Simulation summary

BaSrTi2O6 [Fm-3m]
functional: DFT-r2SCAN
formation energy: -3.42 eV/atom

RbPaTiO5 [C2/c]
functional: DFT-r2SCAN
computed least direct gap with spin-orbit coupling: 3.34 eV

Sr2LaZn9 [R-3m, #166]
functional: DFT-r2SCAN
remark: metallic, and in good metals electrons carry most of the heat
bulk over shear modulus: 2.63
longitudinal sound speed: 3.71 km/s
transverse sound speed: 1.86 km/s
mean sound speed: 2.09 km/s
Debye temperature: 229 K
minimum lattice thermal conductivity: 0.56 W/(m K)

Tl2CaNb2O7 [C2/m, #12]
functional: r2SCAN+rVV10
electron effective mass: 0.61 m_e

Tl2NpPuSe4 [P2/m]
functional: r2SCAN+rVV10
energy above hull: 0.0 meV/atom
cohesive energy: 4.40 eV/atom
density: 8.35 g/cm³

Zr4MnBi2 [I4/mcm], Bi and Zr on each other's sites, charge: 0
functional: DFT-r2SCAN
energy to exchange two nearby atoms: 2.70 eV

stannite-type Cu2HgSnTe4, conduction electrons
functional: r2SCAN+SOC
remark: The undoped crystal's own electrons and holes change the coefficient by 10 μV/K or more up to 10¹⁹ per cm³ at 300 K, up to 10²⁰ at 600 K and up to 10²⁰ at 900 K, and the second set's often at heavier doping and lower temperature too. Those values hang on the overlap, and on giving electrons and holes the same relaxation time. r2SCAN can close a real gap. HSE06 gives these bands a gap of 0.19 eV
Seebeck coefficient at 300 K (doping 1e+18 per cm³): -8 μV/K
Seebeck coefficient at 300 K (doping 1e+19 per cm³): -11 μV/K
Seebeck coefficient at 300 K (doping 1e+20 per cm³): -39 μV/K
Seebeck coefficient at 300 K (doping 1e+21 per cm³): -18 μV/K

crystalline ScTaC2 on amorphous ZrO2 with 7 O/nm² between them
functional: DFT-r2SCAN
remark: a learned potential made the glass; this method failed its lab check
effective work function: 3.585 eV

V5Fe3 [Cmmm, #65]
functional: DFT-r2SCAN
remark: doubtful
magnetic moment: 0.24 μB/atom

Hf2AuB2 [Cmmm, #65]
functional: DFT-r2SCAN
colour CIELAB (L*): 68
colour CIELAB (a*): 5
colour CIELAB (b*): 2
colour CIELAB (C*): 5

RuRhZnGe [F-43m]
functional: DFT-r2SCAN
interband ε2 (3 eV): 10
interband ε2 (5 eV): 6.8

K4BaU3O12 [Im-3m, #229]
functional: r2SCAN+SOC
undoped conductivity over relaxation time (900 K): 0.00059 ×10¹⁸ per Ω m s

BaZnCoF6 [C2/c, #15]
functional: r2SCAN+U
shear modulus: 21.2 GPa
Young's modulus: 57.3 GPa
Poisson ratio: 0.35
density: 4.46 g/cm³
hydrostatic bulk modulus: 65.2 GPa
universal anisotropy index: 1.7

Y2ScIn [Imm2, #44]
functional: DFT-r2SCAN
formation energy: -0.31 eV/atom

ZrP2S6 [Fdd2, #43]
functional: r2SCAN+rVV10
energy above hull: 16 meV/atom
cohesive energy: 4.28 eV/atom
density: 2.41 g/cm³

NaTl2PbBr5 [Cmc2_1, #36]
functional: r2SCAN+rVV10
mean Bader charge (Na): 0.86 e
mean Bader charge (Tl): 0.70 e
mean Bader charge (Pb): 1.19 e
mean Bader charge (Br): -0.69 e